* infinite-layer NiLaO2, (001) slab: RPBE adsorption energy of H by RPBE -0.17 eV, adsorption energy of O by RPBE 0.24 eV, adsorption energy of H less that of O by RPBE -0.41 eV